We ran r2SCAN+rVV10 on monolayer SnS on 1T-TaS2 and found that its unrelaxed W_sep is 0.388 J/m^2, its height of the monolayer above the substrate surface is 2.98 Å and its WF of the contact is 5.19 eV.